BaYAu2Sb2 (No. 164) by r2SCAN+rVV10 -> unit cell volume 163.4 Å³, number of formula units Z 1, volume per atom 27.24 Å³
YScAl4N6 (No. 8) by PBEsol -> conventional cell volume 286.8 Å³, number of formula units Z 2